DFT results

crystal & space group & functional & result \\
\hline
Ba4P2Se & I41/amd & r2SCAN+rVV10 & V_zz(Se) 4.62 ×10²¹ V/m²; selenium electric field gradient (EFG) asymmetry parameter 0.00 \\
CaMgAl3 & I-4m2, no. 119 & r2SCAN meta-GGA & V_zz(Ca) 1.11 ×10²¹ V/m²; calcium electric field gradient (EFG) asymmetry parameter 0.00; absolute value of the nuclear quadrupole coupling constant of calcium 1.10 MHz; highest Ca NQR frequency 0.235 MHz; V_zz(Mg) -0.88 ×10²¹ V/m²; magnesium electric field gradient (EFG) asymmetry parameter 0.00 \\
Ti2VAl & P4/mmm & r2SCAN meta-GGA & V_zz(Ti) 0.12 ×10²¹ V/m²; titanium electric field gradient (EFG) asymmetry parameter 0.00; absolute value of the nuclear quadrupole coupling constant of titanium 0.744 MHz; highest Ti NQR frequency 0.159 MHz; V_zz(V) 2.36 ×10²¹ V/m²; vanadium electric field gradient (EFG) asymmetry parameter 0.00 \\
Mg14ZrMn & Amm2, no. 38 & r2SCAN meta-GGA & V_zz(Zr) 3.85 ×10²¹ V/m²; zirconium electric field gradient (EFG) asymmetry parameter 0.80; absolute value of the nuclear quadrupole coupling constant of zirconium 16.4 MHz; highest Zr NQR frequency 4.48 MHz; V_zz(Mn) -4.98 ×10²¹ V/m²; manganese electric field gradient (EFG) asymmetry parameter 0.21 \\
Cu6SnWS8 & F-43m & r2SCAN meta-GGA & V_zz(Cu) 6.50 ×10²¹ V/m²; copper electric field gradient (EFG) asymmetry parameter 0.88; absolute value of the nuclear quadrupole coupling constant of copper 34.6 MHz; highest Cu NQR frequency 19.4 MHz; V_zz(Sn) 0.00 ×10²¹ V/m²; V_zz(W) 0.00 ×10²¹ V/m² \\
AcInSe3 & C2/m, no. 12 & r2SCAN+rVV10 & V_zz(In) 10.1 ×10²¹ V/m²; indium electric field gradient (EFG) asymmetry parameter 0.90; absolute value of the nuclear quadrupole coupling constant of indium 188 MHz; highest In NQR frequency 29.1 MHz; V_zz(Ac) 16.0 ×10²¹ V/m²; actinium electric field gradient (EFG) asymmetry parameter 0.58 \\
TbMoB4 & Pbam & r2SCAN meta-GGA & V_zz(Mo) -2.82 ×10²¹ V/m²; molybdenum electric field gradient (EFG) asymmetry parameter 0.38; absolute value of the nuclear quadrupole coupling constant of molybdenum 1.50 MHz; highest Mo NQR frequency 0.439 MHz \\
Ac2CoRhO6 & P2_1/c, no. 14 & r2SCAN+U & V_zz(Co) 9.05 ×10²¹ V/m²; cobalt electric field gradient (EFG) asymmetry parameter 0.29; absolute value of the nuclear quadrupole coupling constant of cobalt 91.9 MHz; highest Co NQR frequency 19.5 MHz; V_zz(Rh) -14.7 ×10²¹ V/m²; rhodium electric field gradient (EFG) asymmetry parameter 0.66 \\
Ba2Mg9In3 & C2/c, no. 15 & r2SCAN meta-GGA & V_zz(Ba) 2.07 ×10²¹ V/m²; barium electric field gradient (EFG) asymmetry parameter 0.29; absolute value of the nuclear quadrupole coupling constant of barium 11.8 MHz; highest Ba NQR frequency 6.00 MHz \\
Mn2Pd3Au4 & C2/m, no. 12 & r2SCAN meta-GGA & V_zz(Mn) 0.35 ×10²¹ V/m²; manganese electric field gradient (EFG) asymmetry parameter 0.63; absolute value of the nuclear quadrupole coupling constant of manganese 2.76 MHz; highest Mn NQR frequency 0.777 MHz \\
HfGa7 & Fm-3m, no. 225 & r2SCAN meta-GGA & V_zz(Hf) 0.00 ×10²¹ V/m² \\
LaAu4Sb & F-43m, no. 216 & r2SCAN meta-GGA & V_zz(La) 0.00 ×10²¹ V/m²; V_zz(Sb) 0.00 ×10²¹ V/m² \\